DFT results

tetragonal Cu₂CdGeTe₄(001)/tetragonal CaHCl(001) junction | r2SCAN+rVV10 with HSE06 band edges | barrier height for holes going from the film to the substrate: 2.71 eV | barrier height for electrons going from the substrate to the film: -1.69 eV